DFT results

1. BiSbSTe2 (R3m, No. 160): LDA cell volume V (hexagonal axes) 435.2 Å³, number of formula units Z 3, volume per atom 29.01 Å³